Q: What does r2SCAN give for Sc3NiPt2 in P4/mmm, #123?
A: The reflectance (450 nm) is 27 %, the reflectance (550 nm) is 44 %, the reflectance (633 nm) is 57 % and the reflectance (650 nm) is 59 %.